- RbAuC8 (P3m1, No. 156): r2SCAN+rVV10 energy of formation 0.04 eV/atom
- NaBi3Te2 (P-3m1, No. 164): r²SCAN energy of formation -0.34 eV/atom
- Th2Ni2In (P4/mbm, No. 127): r2SCAN+rVV10 energy of formation -0.53 eV/atom
- Co2CrSbO6 (R3, No. 146): r2SCAN+U energy of formation -1.71 eV/atom
- CrI2 (Immm): r2SCAN+rVV10 energy of formation -0.49 eV/atom; vs expt.: CrI2 (phase not stated): formation enthalpy = -37.8 kcal/mol (298 K)
- Sr2LaVO6 (Cmc2_1, No. 36): r²SCAN energy of formation -3.25 eV/atom
- CrIrPtBe (P4mm, No. 99): GGA-PBEsol energy of formation -0.46 eV/atom
- CsCuCl3 (R-3, No. 148): r2SCAN+rVV10 energy of formation -1.37 eV/atom
- LiGaSb (P6_3/mmc, No. 194): r²SCAN energy of formation -0.26 eV/atom
- PdP2O6 (Pmna, No. 53): r2SCAN+rVV10 energy of formation -1.89 eV/atom
- Rb2Mn2HCl5 (P4/mmm, No. 123): r2SCAN+U energy of formation -1.64 eV/atom
- Ga2SnCl8 (C2/m): optB86b-vdW energy of formation -1.25 eV/atom